First-principles data

crystal  symmetry  case  method  result
CrB-type NbB  -  -  AM05  electronic density of states near the Fermi level (within about 0.2 eV) 0.244 states/eV per atom; mean carrier speed at the Fermi energy 5.898 10⁵ m/s
Y2InAl  Amm2  -  DFT-PBEsol  electronic density of states near the Fermi level (within about 0.2 eV) 0.953 states/eV per atom; shear modulus (VRH average) 29.03 GPa; Hill Young's modulus E_H 75.64 GPa; free-carrier plasma energy averaged over all directions 3.185 eV; (ρλ)_avg over directions 16.50 10⁻¹⁶ Ω m²; Poisson's ratio (Hill) 0.303
Mn2B  I4/mcm  -1% biaxial strain parallel to (100)  DFT-PBEsol  electronic density of states near the Fermi level (within about 0.2 eV) 0.768 states/eV per atom; energy difference ΔE with respect to the unstrained lattice 3.104 meV atom⁻¹; avg. in-plane stress (+ = tension) -6.048 GPa
SrMgAg  I4/mmm  -  WC  electronic density of states near the Fermi level (within about 0.2 eV) 0.702 states/eV per atom
TaWCr2  Fm-3m  (110) surface, 8.6 Å film  DFT (r2SCAN)  electronic density of states near the Fermi level (within about 0.2 eV) 0.882 states/eV per atom
ZnNbF6  P312  at 15 gigapascals  MS1  electronic density of states near the Fermi level (within about 0.2 eV) 1.139 states/eV per atom
Nb4N5  I4/m  (110) face, 14.5 Å thin film  r²SCAN+SOC  electronic density of states near the Fermi level (within about 0.2 eV) 0.178 states/eV per atom
Ti2AgZn  I4/mmm  -  DFT (r2SCAN)  electronic density of states near the Fermi level (within about 0.2 eV) 1.159 states/eV per atom; mean carrier speed at the Fermi energy 3.679 10⁵ m/s; free-carrier plasma energy averaged over all directions 5.549 eV; ħω_p,ab 6.054 eV; intraband plasma frequency ω_p (E ∥ c) 4.367 eV; (ρλ)_avg over directions 6.903 10⁻¹⁶ Ω m²
SrAuSb  P-6m2  -  r²SCAN+SOC  electronic density of states near the Fermi level (within about 0.2 eV) 0.121 states/eV per atom
Ti2W  I4/mmm  -3% biaxial strain parallel to (001)  DFT (LDA)  electronic density of states near the Fermi level (within about 0.2 eV) 1.652 states/eV per atom; mean carrier speed at the Fermi energy 2.767 10⁵ m/s
Pt2PdNi4  R3m  -  DFT (r2SCAN)  electronic density of states near the Fermi level (within about 0.2 eV) 0.743 states/eV per atom; spin polarisation of the electronic states near the Fermi level -56.32 %; maximum atom-resolved spin moment 1.085 μ_B
Pt5Rh  P4/mmm  -  DFT (r2SCAN)  electronic density of states near the Fermi level (within about 0.2 eV) 1.711 states/eV per atom; free-carrier plasma energy averaged over all directions 7.169 eV; ħω_p,ab 7.490 eV; intraband plasma frequency ω_p (E ∥ c) 6.479 eV; (ρλ)_avg over directions 4.510 10⁻¹⁶ Ω m²; resistivity–mean free path product in the basal plane 4.027 10⁻¹⁶ Ω m²
SrScAu2Ga2  P-3m1  -  BEEF-vdW  electronic density of states near the Fermi level (within about 0.2 eV) 0.498 states/eV per atom
Ba3BiO  Pm-3m  +1% biaxial strain in the (111) plane  hybrid DFT (HSE06)  electronic density of states near the Fermi level (within about 0.2 eV) 0.492 states/eV per atom
MgTi3Ru4  R-3m  -  hybrid DFT (HSE06)  electronic density of states near the Fermi level (within about 0.2 eV) 0.458 states/eV per atom
Pt2CuAl  Pmmm  -  r²SCAN+D3(BJ)-ATM  electronic density of states near the Fermi level (within about 0.2 eV) 0.223 states/eV per atom; mean carrier speed at the Fermi energy 8.929 10⁵ m/s; relative total energy (P4/mmm phase taken as zero) 10.82 meV atom⁻¹